Formula & Symmetry & Theory & Remark & Result \\
\hline
SrSeS$_2$ & No. 15 & r²SCAN+rVV10 & elastically unstable & second-order elastic constant C$_{11}$ 82.5 GPa; second-order elastic constant C$_{12}$ 34.1 GPa; second-order elastic constant C$_{13}$ 25.3 GPa; second-order elastic constant C$_{22}$ 41.4 GPa; second-order elastic constant C$_{23}$ 15.5 GPa; second-order elastic constant C$_{33}$ 38.4 GPa \\
Mg$_2$PtO$_4$ & No. 74 & r2SCAN & - & second-order elastic constant C$_{44}$ 76.6 GPa; second-order elastic constant C$_{55}$ 68.8 GPa; second-order elastic constant C$_{66}$ 45.0 GPa \\
CaCo$_4$O$_8$ & No. 12 & r²SCAN+U & - & second-order elastic constant C$_{44}$ 114 GPa; second-order elastic constant C$_{55}$ 119 GPa; second-order elastic constant C$_{66}$ 101 GPa; second-order elastic constant C$_{15}$ 16.0 GPa; second-order elastic constant C$_{25}$ 18.8 GPa; second-order elastic constant C$_{35}$ -15.7 GPa \\
C$_{13}$H$_{18}$N$_2$OS & No. 9 & r²SCAN+rVV10 & - & second-order elastic constant C$_{46}$ -0.8 GPa \\
Ca$_2$MgPd$_2$ & No. 71 & r2SCAN & - & second-order elastic constant C$_{44}$ 19.5 GPa; second-order elastic constant C$_{55}$ 27.1 GPa; second-order elastic constant C$_{66}$ 30.4 GPa \\
MnSc$_2$CrO$_6$ & No. 14 & r²SCAN+U & - & second-order elastic constant C$_{44}$ 98.9 GPa; second-order elastic constant C$_{55}$ 88.0 GPa; second-order elastic constant C$_{66}$ 111 GPa; second-order elastic constant C$_{15}$ 20.6 GPa; second-order elastic constant C$_{25}$ 8.6 GPa; second-order elastic constant C$_{35}$ 1.0 GPa \\
PdNF & No. 2 & r²SCAN+rVV10 & - & second-order elastic constant C$_{11}$ 48.5 GPa; second-order elastic constant C$_{12}$ 62.1 GPa; second-order elastic constant C$_{13}$ 33.5 GPa; second-order elastic constant C$_{22}$ 123 GPa; second-order elastic constant C$_{23}$ 55.8 GPa; second-order elastic constant C$_{33}$ 122 GPa \\
Mg$_5$PdIn$_4$ & No. 123 & r2SCAN & - & second-order elastic constant C$_{11}$ 78.4 GPa; second-order elastic constant C$_{12}$ 35.2 GPa; second-order elastic constant C$_{13}$ 47.0 GPa; second-order elastic constant C$_{33}$ 63.9 GPa; second-order elastic constant C$_{44}$ 16.3 GPa; second-order elastic constant C$_{66}$ 32.0 GPa \\
AuSbSe$_3$ & No. 12 & r²SCAN+rVV10 & - & second-order elastic constant C$_{11}$ 57.8 GPa; second-order elastic constant C$_{12}$ 10.5 GPa; second-order elastic constant C$_{13}$ 22.9 GPa; second-order elastic constant C$_{22}$ 35.0 GPa; second-order elastic constant C$_{23}$ 17.5 GPa; second-order elastic constant C$_{33}$ 71.1 GPa \\
MnAs$_4$ & No. 12 & r2SCAN & - & second-order elastic constant C$_{46}$ -1.7 GPa \\
NbPd$_3$Pt$_4$ & No. 139 & r2SCAN & - & second-order elastic constant C$_{11}$ 314 GPa; second-order elastic constant C$_{12}$ 191 GPa; second-order elastic constant C$_{13}$ 189 GPa; second-order elastic constant C$_{33}$ 312 GPa; second-order elastic constant C$_{44}$ 101 GPa; second-order elastic constant C$_{66}$ 118 GPa \\
Fe$_{12}$O$_{13}$ & No. 1 & r²SCAN+U & - & second-order elastic constant C$_{45}$ 0.3 GPa; second-order elastic constant C$_{46}$ -1.4 GPa; second-order elastic constant C$_{56}$ 4.0 GPa \\
ZrV2B2 & I4/mmm & r2SCAN & - & second-order elastic constant C$_{11}$ 321 GPa; second-order elastic constant C$_{12}$ 220 GPa; second-order elastic constant C$_{13}$ 93.7 GPa; second-order elastic constant C$_{33}$ 501 GPa; second-order elastic constant C$_{44}$ 171 GPa; second-order elastic constant C$_{66}$ 173 GPa \\
C$_8$H$_5$N$_4$NaO$_4$ & No. 2 & r²SCAN+rVV10 & - & second-order elastic constant C$_{11}$ 25.3 GPa; second-order elastic constant C$_{12}$ 9.4 GPa; second-order elastic constant C$_{13}$ 11.9 GPa; second-order elastic constant C$_{22}$ 48.8 GPa; second-order elastic constant C$_{23}$ 24.1 GPa; second-order elastic constant C$_{33}$ 33.9 GPa \\
La3PdZn3 & Imm2 & r2SCAN & - & second-order elastic constant C$_{11}$ 50.8 GPa; second-order elastic constant C$_{12}$ 34.1 GPa; second-order elastic constant C$_{13}$ 35.4 GPa; second-order elastic constant C$_{22}$ 78.4 GPa; second-order elastic constant C$_{23}$ 45.0 GPa; second-order elastic constant C$_{33}$ 71.7 GPa \\
uranium borocarbide & No. 63 & r2SCAN & - & second-order elastic constant C$_{44}$ 127 GPa; second-order elastic constant C$_{55}$ 172 GPa; second-order elastic constant C$_{66}$ 149 GPa \\